DFT results

Q: What does PBEsol give for VTa₃AsP₃ (Pmm2, orthorhombic)?
A: The net magnetic moment is 0.00 μB/formula unit.